Simulation summary

1. TiTaSbO6 in P-1: r²SCAN+U, for its lowest face surface formation energy per unit area 0.52 J/m2, E_vac − E_VBM for this surface 6.24 eV